DFT results

Compound & Symmetry & System & lab value & Functional & Remark & Formation energy per atom [eV atom⁻¹] \\
\hline
orthorhombic rubidium thallium silver bromide Rb₂TlAgBr₄ & Cmcm, #63 & - & - & r2SCAN+rVV10 & - & -1.29 \\
Li2Sc2NpS6 & C2/m & - & - & r²SCAN & - & -1.95 \\
Ta$_{7}$Ge & No. 200 & - & - & MS-PBEl & - & -0.12 \\
Mg$_{2}$Zn$_{4}$Se$_{4}$STe & No. 8 & - & - & r²SCAN & - & -0.99 \\
NaGaGeTe3 & Cmcm & - & - & r2SCAN+rVV10 & - & -0.45 \\
Sr3MgGeP4 & P21/c & - & - & r²SCAN & - & -1.02 \\
Na$_{2}$Pb & No. 63 & - & - & r²SCAN & - & -0.23 \\
GdNiO$_{2}$ & No. 12 & - & - & r2SCAN+U & - & -2.39 \\
Mn$_{3}$AlAs$_{3}$ & No. 20 & - & - & r2SCAN+rVV10 & - & -0.44 \\
MgZn$_{2}$Te$_{3}$ & No. 9 & - & - & r²SCAN & - & -0.72 \\
HgAu$_{2}$Te$_{2}$ & No. 12 & - & - & r2SCAN+rVV10 & - & -0.03 \\
K2MnHf2Se6 & C2/m & - & - & r2SCAN+rVV10 & - & -1.47 \\
Ti$_{2}$Sn$_{3}$S$_{4}$Se$_{6}$ & No. 156 & - & - & rev-vdW-DF2 & - & -0.71 \\
SrBi$_{2}$NiSe$_{5}$ & No. 11 & - & - & r²SCAN & - & -0.78 \\
MoFeIrPb & No. 160 & - & - & r²SCAN & doubtful & 0.46 \\
C$_{15}$H$_{10}$MnO$_{7}$ & No. 15 & - & - & r2SCAN+rVV10 & - & -0.52 \\
Mn$_{4}$Sb$_{2}$AsP & No. 164 & - & - & SevenNet-0 (machine-learned potential) & - & -0.16 \\
Ni$_{0.5}$Pd$_{0.5}$Ge & No. 62 & random alloy & - & r²SCAN & - & -0.31 \\
Ba$_{3}$SnIr$_{2}$O$_{9}$ & No. 194 & - & - & r²SCAN & - & -2.01 \\
Rb3BrClF & P21/m & - & - & r2SCAN+rVV10 & - & -2.37 \\
orthorhombic Mo$_{2}$NiB$_{2}$ & - & - & - & RPA@r2SCAN & - & -0.46 \\
Mo$_{5}$Sb$_{4}$ & No. 87 & - & - & r2SCAN+rVV10 & - & 0.04 \\
beta-MgMoO$_{4}$ & - & - & formation enthalpy = -329.9 kcal/mol, or -2.384 eV/atom (298 K) & LDA & - & -2.56 \\
Ga$_{4}$Se$_{3}$S & No. 8 & - & - & r2SCAN+rVV10 & - & -0.70 \\
Rh2S3 & Pbcn & - & formation enthalpy = -262.8 kJ/mol (298 K) & r²SCAN & - & -0.63 \\
cubic Laves phase ScAl$_{2}$ & - & - & formation enthalpy = -141.6 kJ/mol (reaction calorimetry) & PBEsol & - & -0.49 \\
La$_{2}$Au$_{2}$In & No. 127 & - & - & r2SCAN+rVV10 & - & -0.88 \\
LaY2Zn6Al6 & Fmmm & - & - & r²SCAN & - & -0.48 \\
ZrNi$_{5}$Al$_{4}$ & No. 123 & - & - & r²SCAN & - & -0.60 \\
Ba$_{2}$Au$_{2}$Sn & No. 71 & - & - & HSE06 & doubtful: it includes the strain energy of another functional's geometry & -0.73 \\
Ca$_{2}$RhSi & No. 38 & - & - & r²SCAN & - & -0.63 \\
Cs$_{2}$NaErF$_{6}$ double perovskite & - & - & - & r²SCAN & - & -3.63 \\